{"formula": "YRuAsO", "sg": "#129", "xc": "r²SCAN", "modulus of rigidity (G) [GPa]": 51.5, "Young's modulus of elasticity [GPa]": 134, "Poisson ratio (ν)": 0.30, "crystal density [g/cm3]": 7.14, "bulk modulus (K) [GPa]": 109, "universal anisotropy index (5G_V/GR + KV/KR − 6)": 1.0}
{"formula": "tin triphosphide (SnP3)", "sg": "#166", "xc": "GGA-PBEsol", "modulus of rigidity (G) [GPa]": 29, "Young's modulus of elasticity [GPa]": 73}
{"formula": "BiVO(PO4)", "sg": "P-1", "xc": "r2SCAN+U", "modulus of rigidity (G) [GPa]": 41.6, "Young's modulus of elasticity [GPa]": 106, "Poisson ratio (ν)": 0.28, "crystal density [g/cm3]": 5.98, "bulk modulus (K) [GPa]": 76.9, "universal anisotropy index (5G_V/GR + KV/KR − 6)": 1.8}
{"formula": "ordered Mg0.2Hg0.8S", "sg": "#156", "xc": "r2SCAN+rVV10", "modulus of rigidity (G) [GPa]": 14.3, "Young's modulus of elasticity [GPa]": 39.7, "Poisson ratio (ν)": 0.39, "crystal density [g/cm3]": 6.56, "bulk modulus (K) [GPa]": 61.2, "universal anisotropy index (5G_V/GR + KV/KR − 6)": 0.27}
{"formula": "Mg2Pt3In2", "sg": "#166", "xc": "r²SCAN", "modulus of rigidity (G) [GPa]": 48.7, "Young's modulus of elasticity [GPa]": 129, "Poisson ratio (ν)": 0.32, "crystal density [g/cm3]": 11.1, "bulk modulus (K) [GPa]": 118, "universal anisotropy index (5G_V/GR + KV/KR − 6)": 0.14}
{"formula": "Sr2PdP2", "sg": "#12", "xc": "r²SCAN", "modulus of rigidity (G) [GPa]": 35.5, "Young's modulus of elasticity [GPa]": 89.9, "Poisson ratio (ν)": 0.27, "crystal density [g/cm3]": 4.79, "bulk modulus (K) [GPa]": 63.8, "universal anisotropy index (5G_V/GR + KV/KR − 6)": 0.36}
{"formula": "Ca3GeN3", "sg": "#148", "xc": "r²SCAN", "modulus of rigidity (G) [GPa]": 56.3, "Young's modulus of elasticity [GPa]": 137, "Poisson ratio (ν)": 0.22, "crystal density [g/cm3]": 3.45, "bulk modulus (K) [GPa]": 81.9, "universal anisotropy index (5G_V/GR + KV/KR − 6)": 0.10}
{"formula": "orpiment (arsenic trisulfide)", "sg": "#14", "measured": "As2S3 (amorphous): shear modulus 6.24 GPa (glass, listed for glass transition range); As2S3 (amorphous, glass): Young's modulus 15.8 GPa", "xc": "r2SCAN+D4", "modulus of rigidity (G) [GPa]": 13, "Young's modulus of elasticity [GPa]": 31}
{"formula": "Sr2TeF2", "sg": "I4/mmm", "xc": "r²SCAN", "modulus of rigidity (G) [GPa]": 26.7, "Young's modulus of elasticity [GPa]": 68.1, "Poisson ratio (ν)": 0.28, "crystal density [g/cm3]": 4.96, "bulk modulus (K) [GPa]": 50.5, "universal anisotropy index (5G_V/GR + KV/KR − 6)": 0.39}
{"formula": "CdZn2S3", "sg": "#9", "xc": "r²SCAN", "modulus of rigidity (G) [GPa]": 28, "Young's modulus of elasticity [GPa]": 74}
{"formula": "CoSnTeO6", "sg": "#163", "xc": "r2SCAN+U", "modulus of rigidity (G) [GPa]": 63.1, "Young's modulus of elasticity [GPa]": 165, "Poisson ratio (ν)": 0.30, "crystal density [g/cm3]": 6.35, "bulk modulus (K) [GPa]": 130, "universal anisotropy index (5G_V/GR + KV/KR − 6)": 0.63}
{"formula": "BiMg2FeO6", "sg": "#146", "xc": "r²SCAN", "modulus of rigidity (G) [GPa]": 83, "Young's modulus of elasticity [GPa]": 212}
{"formula": "Ba4Ge3S9Cl2", "sg": "P63", "xc": "r2SCAN+rVV10", "modulus of rigidity (G) [GPa]": 13.1, "Young's modulus of elasticity [GPa]": 34.2, "Poisson ratio (ν)": 0.30, "crystal density [g/cm3]": 3.74, "bulk modulus (K) [GPa]": 28.9, "universal anisotropy index (5G_V/GR + KV/KR − 6)": 0.24}
{"formula": "Bi4Nb2O11", "sg": "#2", "xc": "r²SCAN", "modulus of rigidity (G) [GPa]": 41.8, "Young's modulus of elasticity [GPa]": 106, "Poisson ratio (ν)": 0.27, "crystal density [g/cm3]": 8.02, "bulk modulus (K) [GPa]": 71.5, "universal anisotropy index (5G_V/GR + KV/KR − 6)": 1.0}
{"formula": "TiNb4MoSn2", "sg": "#6", "xc": "r²SCAN", "modulus of rigidity (G) [GPa]": 44, "Young's modulus of elasticity [GPa]": 122}
{"formula": "Fe3Pt", "sg": "#225", "xc": "r²SCAN", "modulus of rigidity (G) [GPa]": 78.1, "Young's modulus of elasticity [GPa]": 207, "Poisson ratio (ν)": 0.33, "crystal density [g/cm3]": 11.6, "bulk modulus (K) [GPa]": 199, "universal anisotropy index (5G_V/GR + KV/KR − 6)": 0.88}
{"formula": "Ba2Au3InGa4", "sg": "#115", "xc": "r²SCAN", "modulus of rigidity (G) [GPa]": 27.0, "Young's modulus of elasticity [GPa]": 71.1, "Poisson ratio (ν)": 0.32, "crystal density [g/cm3]": 8.95, "bulk modulus (K) [GPa]": 64.9, "universal anisotropy index (5G_V/GR + KV/KR − 6)": 0.61}
{"formula": "WCr2Be4B4", "sg": "#139", "case": "no spin", "xc": "r²SCAN", "modulus of rigidity (G) [GPa]": 201, "Young's modulus of elasticity [GPa]": 476}
{"formula": "FeCo14Ga", "sg": "#65", "xc": "r²SCAN", "modulus of rigidity (G) [GPa]": 101, "Young's modulus of elasticity [GPa]": 258}
{"formula": "(NH4)2Cu2P6O18·8H2O", "sg": "P-1", "xc": "r2SCAN+rVV10", "modulus of rigidity (G) [GPa]": 15.7, "Young's modulus of elasticity [GPa]": 41.4, "Poisson ratio (ν)": 0.31, "crystal density [g/cm3]": 2.39, "bulk modulus (K) [GPa]": 35.7, "universal anisotropy index (5G_V/GR + KV/KR − 6)": 1.3}
{"formula": "In3CrO6", "sg": "#206", "xc": "r2SCAN+U", "modulus of rigidity (G) [GPa]": 74, "Young's modulus of elasticity [GPa]": 195}
{"formula": "Rh2SnSi", "sg": "Pmmn", "xc": "r²SCAN", "modulus of rigidity (G) [GPa]": 72.3, "Young's modulus of elasticity [GPa]": 190, "Poisson ratio (ν)": 0.31, "crystal density [g/cm3]": 8.90, "bulk modulus (K) [GPa]": 167, "universal anisotropy index (5G_V/GR + KV/KR − 6)": 0.68}
{"formula": "Sr2SiS4", "sg": "P21/m", "measured": "density 3.18 g/cm³ (monoclinic, direct density measurement)", "xc": "r²SCAN", "modulus of rigidity (G) [GPa]": 18.4, "Young's modulus of elasticity [GPa]": 47.6, "Poisson ratio (ν)": 0.29, "crystal density [g/cm3]": 3.19, "bulk modulus (K) [GPa]": 37.6, "universal anisotropy index (5G_V/GR + KV/KR − 6)": 1.3}
{"formula": "La2PdZn", "sg": "#11", "xc": "r²SCAN", "modulus of rigidity (G) [GPa]": 9.4, "Young's modulus of elasticity [GPa]": 26.5, "Poisson ratio (ν)": 0.41, "crystal density [g/cm3]": 7.00, "bulk modulus (K) [GPa]": 47.6, "universal anisotropy index (5G_V/GR + KV/KR − 6)": 2.7}
{"formula": "calcium oxide (CaO)", "measured": "shear modulus 81.2 GPa (lime, 298 K), Young's modulus 181 GPa (polycrystal, 273 K)", "xc": "r²SCAN", "modulus of rigidity (G) [GPa]": 82, "Young's modulus of elasticity [GPa]": 200}
{"formula": "Y2AuGa3", "sg": "Cm", "xc": "r²SCAN", "modulus of rigidity (G) [GPa]": 52.4, "Young's modulus of elasticity [GPa]": 132, "Poisson ratio (ν)": 0.25, "crystal density [g/cm3]": 7.94, "bulk modulus (K) [GPa]": 87.0, "universal anisotropy index (5G_V/GR + KV/KR − 6)": 0.29}
{"formula": "ScSnF7", "sg": "#4", "xc": "r²SCAN", "modulus of rigidity (G) [GPa]": 38.5, "Young's modulus of elasticity [GPa]": 87.1, "Poisson ratio (ν)": 0.13, "crystal density [g/cm3]": 4.15, "bulk modulus (K) [GPa]": 37.9, "universal anisotropy index (5G_V/GR + KV/KR − 6)": 1.6}
{"formula": "Hf2MoPd", "sg": "#123", "xc": "r²SCAN", "modulus of rigidity (G) [GPa]": 60.9, "Young's modulus of elasticity [GPa]": 163, "Poisson ratio (ν)": 0.33, "crystal density [g/cm3]": 12.9, "bulk modulus (K) [GPa]": 164, "universal anisotropy index (5G_V/GR + KV/KR − 6)": 0.11}
{"formula": "Ni3Ti-type TiPd3", "xc": "r²SCAN", "modulus of rigidity (G) [GPa]": 89.0, "Young's modulus of elasticity [GPa]": 232, "Poisson ratio (ν)": 0.30, "crystal density [g/cm3]": 10.3, "bulk modulus (K) [GPa]": 198, "universal anisotropy index (5G_V/GR + KV/KR − 6)": 0.14}
{"formula": "Chevrel-phase DyMo6Se8", "xc": "r²SCAN", "modulus of rigidity (G) [GPa]": 39.5, "Young's modulus of elasticity [GPa]": 102, "Poisson ratio (ν)": 0.29, "crystal density [g/cm3]": 7.38, "bulk modulus (K) [GPa]": 77.0, "universal anisotropy index (5G_V/GR + KV/KR − 6)": 1.0}
{"formula": "TbFe(CN)6·4H2O", "sg": "#63", "xc": "r2SCAN+rVV10", "modulus of rigidity (G) [GPa]": 12.8, "Young's modulus of elasticity [GPa]": 34.7, "Poisson ratio (ν)": 0.35, "crystal density [g/cm3]": 2.38, "bulk modulus (K) [GPa]": 38.7, "universal anisotropy index (5G_V/GR + KV/KR − 6)": 0.56}
{"formula": "CaYRh2Ga", "sg": "#44", "xc": "r²SCAN", "modulus of rigidity (G) [GPa]": 36.8, "Young's modulus of elasticity [GPa]": 98.0, "Poisson ratio (ν)": 0.33, "crystal density [g/cm3]": 6.69, "bulk modulus (K) [GPa]": 95.0, "universal anisotropy index (5G_V/GR + KV/KR − 6)": 0.72}